DFT results

DFT (LDA) gives orthorhombic PtSi a conventional cell volume (8 atoms) of 117.9 Å³. r2SCAN+rVV10 predicts that P2 Sn1 Te3 Y6 (space group C2/m) has a conventional cell volume of 648.7 Å³ and a number of formula units Z of 2. DFT-r2SCAN predicts that Sc3IrCu2Al3 (space group P-62m) has a conventional cell volume (Z = 1) of 153.2 Å³. DFT-HSE06 predicts that As1 Ga3 In2 P4 (space group Cm) has a conventional cell volume of 456.2 Å³, a number of formula units Z of 2 and a volume per atom of 22.81 Å³. DFT-r2SCAN predicts that Cs1 Nb1 Pt1 (space group P4/nmm) has a conventional cell volume (Z = 2) of 201.4 Å³. PET-MAD-S 1.6 (machine-learned potential) gives C1 Mo1 N1 Ta1 (space group R3m) a conventional cell volume (hexagonal axes) of 129.3 Å³ and a number of atoms in the cell of 12. DFT-PBEsol gives B2 CuY a conventional cell volume of 40.13 Å³, a number of atoms in the cell of 2 and a volume per atom of 20.07 Å³. r2SCANh gives Ba24Ge7O36(PO4) (space group I-4m2) a conventional cell volume (144 atoms) of 2474 Å³. WC predicts that LiRhSe2 (space group P-3m1) has a conventional cell volume (Z = 1) of 70.65 Å³. AM05 gives Al1 Ge1 La1 (space group I41md) a conventional cell volume (12 atoms) of 274.3 Å³. DFT-r2SCAN predicts that B4 Fe1 Y1 (space group Pbam) has a conventional cell volume (Z = 4) of 229.7 Å³ and a volume per atom of 9.570 Å³. MACE-MPA-0 (machine-learned potential) predicts that Fe1 Mn1 Ni2 (space group Pmmm) has a conventional cell volume (4 atoms) of 46.28 Å³ and a volume per atom of 11.57 Å³. PBE+D3(BJ) gives B1 P2 Sc1 (space group P3m1) a conventional cell volume (Z = 3) of 168.0 Å³. r2SCAN+D3(BJ) gives C8H4N2Se2 (space group P21/c) a conventional cell volume (32 atoms) of 392.9 Å³ and a volume per atom of 12.28 Å³. r2SCAN+rVV10 predicts that Cu2 Mn1 S4 Si1 (space group Pmn21) has a conventional cell volume of 290.9 Å³ and a number of atoms in the cell of 16. DFT-HSE06 gives monoclinic GeO2 (space group P21/c) a conventional cell volume of 164.5 Å³ and a number of formula units Z of 6.